Simulation summary

BiMgVO₅ (P2₁/c) was studied in r2SCAN meta-GGA, where its S_vib(50 K) equals 13.6 J/(mol K), its S_vib(100 K) equals 44.8 J/(mol K), its S_vib(200 K) equals 109.6 J/(mol K), its S_vib(298 K) equals 164.8 J/(mol K), its S_vib(600 K) equals 282.4 J/(mol K) and its S_vib(1000 K) equals 379.2 J/(mol K). CuAlTeSe (Cc) was studied in r2SCAN meta-GGA, where its S_vib(50 K) equals 19.6 J/(mol K), its S_vib(100 K) equals 53.2 J/(mol K), its S_vib(200 K) equals 105.6 J/(mol K), its S_vib(298 K) equals 141.6 J/(mol K), its S_vib(600 K) equals 208.4 J/(mol K) and its S_vib(1000 K) equals 258.8 J/(mol K). LaEr₃S₆ (P2₁/m) was studied in r2SCAN meta-GGA, where its S_vib(50 K) equals 35 J/(mol K), its S_vib(100 K) equals 107 J/(mol K), its S_vib(200 K) equals 233 J/(mol K), its S_vib(298 K) equals 322 J/(mol K), its S_vib(600 K) equals 489 J/(mol K) and its S_vib(1000 K) equals 615 J/(mol K). Within r2SCAN meta-GGA, LaRh₂B₂C (I4/mmm) is found to have a S_vib(50 K) of 11.4 J/(mol K), a S_vib(100 K) of 40.2 J/(mol K), a S_vib(200 K) of 94.8 J/(mol K), a S_vib(298 K) of 138.0 J/(mol K), a S_vib(600 K) of 228.6 J/(mol K) and a S_vib(1000 K) of 301.2 J/(mol K). SnRuSbO6 (P42nm) was studied in r2SCAN meta-GGA, where its S_vib(50 K) equals 5.4 J/(mol K), its S_vib(100 K) equals 30.6 J/(mol K), its S_vib(200 K) equals 93.6 J/(mol K), its S_vib(298 K) equals 151.2 J/(mol K), its S_vib(600 K) equals 282.6 J/(mol K) and its S_vib(1000 K) equals 391.5 J/(mol K). Within r2SCAN+U, NiAs₂O₄ (P4₂/mbc) is found to have a S_vib(50 K) of 11.2 J/(mol K), a S_vib(100 K) of 38.5 J/(mol K), a S_vib(200 K) of 95.9 J/(mol K), a S_vib(298 K) of 144.2 J/(mol K), a S_vib(600 K) of 249.9 J/(mol K) and a S_vib(1000 K) of 334.6 J/(mol K). BaTiIrO₆ (P312) was studied in r2SCAN meta-GGA, where its S_vib(50 K) equals 24.3 J/(mol K), its S_vib(100 K) equals 63.9 J/(mol K), its S_vib(200 K) equals 138.6 J/(mol K), its S_vib(298 K) equals 201.6 J/(mol K), its S_vib(600 K) equals 336.6 J/(mol K) and its S_vib(1000 K) equals 445.5 J/(mol K). Cr2SeS3 (P3m1) was studied in r2SCAN+rVV10, where its S_vib(50 K) equals 9.0 J/(mol K), its S_vib(100 K) equals 34.8 J/(mol K), its S_vib(200 K) equals 95.4 J/(mol K), its S_vib(298 K) equals 144.0 J/(mol K), its S_vib(600 K) equals 240.6 J/(mol K) and its S_vib(1000 K) equals 315.6 J/(mol K). Within r2SCAN meta-GGA, Gd3AlO (Pm-3m) is found to have a S_vib(50 K) of 24.5 J/(mol K), a S_vib(100 K) of 67.5 J/(mol K), a S_vib(200 K) of 133.0 J/(mol K), a S_vib(298 K) of 177.5 J/(mol K), a S_vib(600 K) of 261.0 J/(mol K) and a S_vib(1000 K) of 324.0 J/(mol K). Bi(SO4)F (C2/m) was studied in r2SCAN meta-GGA, where its S_vib(50 K) equals 23.1 J/(mol K), its S_vib(100 K) equals 59.5 J/(mol K), its S_vib(200 K) equals 119.0 J/(mol K), its S_vib(298 K) equals 163.8 J/(mol K), its S_vib(600 K) equals 261.8 J/(mol K) and its S_vib(1000 K) equals 343.7 J/(mol K). LaPd2Ge2 (I4/mmm) was studied in r2SCAN meta-GGA, where its S_vib(50 K) equals 31.0 J/(mol K), its S_vib(100 K) equals 83.0 J/(mol K), its S_vib(200 K) equals 156.5 J/(mol K), its S_vib(298 K) equals 204.0 J/(mol K), its S_vib(600 K) equals 289.5 J/(mol K) and its S_vib(1000 K) equals 353.0 J/(mol K). Within r2SCAN meta-GGA, Zn₅Se₄S (P3m1) is found to have a S_vib(50 K) of 45 J/(mol K), a S_vib(100 K) of 126 J/(mol K), a S_vib(200 K) of 259 J/(mol K), a S_vib(298 K) of 350 J/(mol K), a S_vib(600 K) of 518 J/(mol K) and a S_vib(1000 K) of 645 J/(mol K).